{"formula": "AgCd2AlO4", "sg": "I-42m, #121", "xc": "HSE06 + SOC", "relaxation-time-normalized electrical conductivity of the undoped crystal parallel to the a axis at 900 K [×10¹⁸ per Ω m s]": 0.0037, "conductivity-to-relaxation-time ratio (undoped, c direction, 900 K) [×10¹⁸ per Ω m s]": 0.0032}
{"formula": "Rb2Sb2Al2O7", "sg": "P-3m1, #164", "case": "substitutional fluorine impurity at the oxygen site (F_O) (5-fold site), site fraction 1/14", "xc": "MS-B86bl", "remark": "doubtful: it includes the strain energy of another functional's geometry", "substitution energy [eV]": 0.2}
{"formula": "Tm2MgGe2", "sg": "P4/mbm, #127", "xc": "DFT (r2SCAN)", "bulk modulus K [GPa]": 83}
{"formula": "Zn4Ge2O7(O3)", "sg": "Imm2", "xc": "DFT (r2SCAN)", "κ_L along the highest-κ direction at 300 K (r2SCAN, BTE) [W m-1 K-1]": 5.98}
{"formula": "TiSe2", "sg": "R-3m, #166", "case": "freestanding sheet, 2-layer stack", "xc": "N12", "remark": "doubtful", "WF [eV]": 5.1}
{"formula": "ordered Hf0.8Zr0.2Ru", "sg": "P4/mmm, #123", "case": "99Ru Mössbauer effect", "xc": "DFT (r2SCAN)", "mean IS (vs. metallic Ru) [mm/s]": -0.09}
{"formula": "Rb3MoO3F3", "sg": "R3", "xc": "DFT (r2SCAN)", "volume [Å³ per atom]": 19}
{"formula": "ZnNpF6·3H2O", "sg": "C2/c, #15", "xc": "DFT (r2SCAN)", "volume [Å³ per atom]": 10}
{"formula": "BaCuSb", "sg": "P6_3/mmc, #194", "xc": "PET-MAD-S 1.6 (machine-learned potential)", "volume [Å³ per atom]": 29}
{"formula": "ZnCr2GeO6", "sg": "R3, #146", "xc": "r2SCAN+U", "in-plane electron effective mass m*_ab [m_e]": 1.7, "electron effective mass along [001] [m_e]": 2.8}
{"formula": "Zn3TeSe2", "sg": "Cc, #9", "xc": "hybrid DFT (HSE06)", "high-frequency dielectric constant": 6.53, "RI": 2.55, "double refraction": 0.004, "reflectivity below the band gap": 0.191, "α_el [Å³ per formula unit]": 22.5}
{"formula": "LaPt2Al2", "sg": "P4/nmm, #129", "xc": "DFT (r2SCAN)", "Al 3p orbital occupancy per atom": 2.1, "DOS-weighted average of E − E_F over occupied Al 3p states [eV]": -3.25}